Simulation summary

Formula	Symmetry	System	Functional	Remark	Result
GaZn2AgSe4	Pm	-	r2SCAN with spin–orbit coupling	The undoped crystal's own electrons and holes change the coefficient by 10 μV/K or more up to 10¹⁹ per cm³ at 300 K, up to 10²⁰ at 600 K and up to 10²⁰ at 900 K, and the second set's often at heavier doping and lower temperature too. Those values, of which some even have their sign reversed, hang on the gap, and on giving electrons and holes the same relaxation time. r2SCAN usually makes a gap too narrow. HSE06 gives these bands a gap of 0.53 eV	electrical conductivity per relaxation time σ/τ of the undoped material in its most conductive direction at 300 K 0.81 ×10¹⁸ per Ω m s; electrical conductivity per relaxation time σ/τ of the undoped material in its most conductive direction at 600 K 2.4 ×10¹⁸ per Ω m s; electrical conductivity per relaxation time σ/τ of the undoped material in its most conductive direction at 900 K 4.5 ×10¹⁸ per Ω m s; second-highest principal conductivity over scattering time at 300 K without doping 0.37 ×10¹⁸ per Ω m s; second-highest principal conductivity over scattering time at 600 K without doping 1.4 ×10¹⁸ per Ω m s; second-highest principal conductivity over scattering time at 900 K without doping 2.9 ×10¹⁸ per Ω m s
ZnCu2RhBa4	P-6m2	-	r2SCAN+rVV10	-	V_zz(Rh) 5.77 ×10²¹ V/m²; rhodium electric field gradient (EFG) asymmetry parameter 0.00; V_zz(Zn) 4.51 ×10²¹ V/m²; zinc electric field gradient (EFG) asymmetry parameter 0.00; abs(C_Q) for Zn 13.3 MHz; maximum zinc nuclear quadrupole resonance (NQR) frequency 3.99 MHz
Mn4TaTi	F-43m	-	DFT (r2SCAN)	-	maximum local moment m_max 2.23 μB; saturation magnetisation μ_0M_s 0.00 T; magnitude of the spin polarization at the Fermi level 0.00 %
Zn2Ag	C2/m	-	DFT (r2SCAN)	-	bulk modulus B 102 GPa
ZnAlF5·2H2O	Imma	-	r2SCAN with spin–orbit coupling	-	valence-band spin-splitting energy 0.00 meV; VB spin-splitting coefficient α 0.00 eV Å; spin splitting Δ_CB 0.00 meV; k-linear conduction-band spin-splitting coefficient 0.00 eV Å
luzonite-type In0.25Ga0.75N	-	vacancy on the nitrogen sublattice	r2SCAN with HSE06 band edges	-	trap level E_t − E_v (3+/2+) 0.15 eV; trap depth E_c − E_t (3+/2+) 1.99 eV; trap level E_t − E_v (2+/1+) 0.29 eV; trap depth E_c − E_t (2+/1+) 1.85 eV; trap level E_t − E_v (1+/0) 2.13 eV; trap depth E_c − E_t (1+/0) 0.02 eV
Rh(001)/SnO2(100)	-	-	r2SCAN+rVV10	this method failed a lab check: a work of adhesion's change between two substrates	interfacial cleavage energy 2.22 J/m^2; min(W_sep, 2γ_metal) 2.22 J/m^2; Young's contact angle 106 degrees
Ir2RaP2	P3_221	-	DFT (r2SCAN)	-	mass density 11.01 g/cc; energy relative to competing phases 73 meV per atom; cohesive energy E_c 5.34 eV atom⁻¹
LaLuPt2	Amm2	-	DFT (r2SCAN)	without LO-TO splitting	highest-frequency Γ mode without LO–TO splitting 134 1/cm
R-3m PtCoO2(01-12) on F-43m SiGe(110)	-	-	r2SCAN+rVV10 with HSE06 band edges	this method failed a lab check: a barrier's change between two metals on one substrate	electron barrier height 0.74 eV; hole barrier height 0.26 eV
CsO(011)/SrTiO3(110) junction	-	-	r2SCAN+rVV10	-	work of separation (WoS) 0.34 J/m^2; shortest film–substrate distance 3.12 Å; interfacial dipole -2.16 eV
6H-Ta2Ba4O9	P6_3/m	-	DFT (r2SCAN)	-	mean Ba Bader volume 25.4 Å^3; mean Ta Bader volume 9.4 Å^3; mean O Bader volume 16.2 Å^3